1. orthorhombic Th₂NiC (Cmcm): r²SCAN shear modulus 42 GPa, Young's modulus 113 GPa
2. Ir3CuAl4 (P4/mmm): LDA (VWN) density of states within about 0.2 eV of the Fermi level 0.333 states/eV per atom